Simulation summary

compound & symmetry & theory & result \\
\hline
PdAu2Bi6 & P21/c & r2SCAN+rVV10 & number of electrons in occupied 4d states per Pd atom 9.3; occupied Pd 4d band centre relative to E_F -3.33 eV; number of electrons in occupied 5d states per Au atom 9.6; occupied Au 5d band centre relative to E_F -4.90 eV; number of electrons in occupied 6s states per Bi atom 1.9; occupied Bi 6s band centre relative to E_F -10.96 eV \\
Ag7In2Sn2 & C2/m & r²SCAN & number of electrons in occupied 5s states per Sn atom 1.7; occupied Sn 5s band centre relative to E_F -7.08 eV; number of electrons in occupied 5p states per Sn atom 2.8; occupied Sn 5p band centre relative to E_F -3.06 eV \\
La₇Sn & Fm3̄m & r²SCAN & number of electrons in occupied 5p states per Sn atom 2.9; occupied Sn 5p band centre relative to E_F -1.62 eV \\
CuHfSnS4 & Imma & r²SCAN & number of electrons in occupied 3p states per S atom 4.7; occupied S 3p band centre relative to E_F -4.04 eV \\
ordered Cu₃In₀.₅Ga₀.₅ & Pmm2 & r²SCAN & number of electrons in occupied 3d states per Cu atom 9.7; occupied Cu 3d band centre relative to E_F -3.30 eV; number of electrons in occupied 5s states per In atom 1.3; occupied In 5s band centre relative to E_F -6.58 eV; number of electrons in occupied 5p states per In atom 2.8; occupied In 5p band centre relative to E_F -3.79 eV \\
LaNiAg₂ & Cmcm & r²SCAN & number of electrons in occupied 5d states per La atom 2.4; occupied La 5d band centre relative to E_F -2.33 eV; number of electrons in occupied 4f states per La atom 0.2; occupied La 4f band centre relative to E_F -1.87 eV; number of electrons in occupied 3d states per Ni atom 9.0; occupied Ni 3d band centre relative to E_F -1.38 eV \\
Na₃U₄O₁₂ & R3̄ & r2SCAN+U & number of electrons in occupied 6d states per U atom 1.6; occupied U 6d band center relative to the valence band maximum -3.90 eV; number of electrons in occupied 5f states per U atom 2.5; occupied U 5f band center relative to the valence band maximum -1.85 eV; number of electrons in occupied 2p states per O atom 4.6; occupied O 2p band center relative to the valence band maximum -2.85 eV \\
Ba2La2Ge4O13 & C2/c & r²SCAN & number of electrons in occupied 4s states per Ge atom 0.5; occupied Ge 4s band center relative to the valence band maximum -6.45 eV; number of electrons in occupied 4p states per Ge atom 1.0; occupied Ge 4p band center relative to the valence band maximum -3.40 eV; number of electrons in occupied 2p states per O atom 5.0; occupied O 2p band center relative to the valence band maximum -1.69 eV \\
Y₂PdGe & Amm2 & r²SCAN & number of electrons in occupied 4p states per Ge atom 3.3; occupied Ge 4p band centre relative to E_F -2.10 eV \\
Sc₉Zr₄In₁₁ & Cmmm & r²SCAN & number of electrons in occupied 3d states per Sc atom 1.9; occupied Sc 3d band centre relative to E_F -1.42 eV; number of electrons in occupied 4d states per Zr atom 3.1; occupied Zr 4d band centre relative to E_F -1.58 eV; number of electrons in occupied 5s states per In atom 1.1; occupied In 5s band centre relative to E_F -6.02 eV \\
LaSc5Ir4 & P4/mmm & r²SCAN & number of electrons in occupied 5d states per Ir atom 8.1; occupied Ir 5d band centre relative to E_F -3.21 eV \\
YRhBi & P-62m & r²SCAN & number of electrons in occupied 4d states per Y atom 2.0; occupied Y 4d band centre relative to E_F -2.59 eV; number of electrons in occupied 4d states per Rh atom 8.5; occupied Rh 4d band centre relative to E_F -2.38 eV; number of electrons in occupied 6s states per Bi atom 1.6; occupied Bi 6s band centre relative to E_F -11.70 eV \\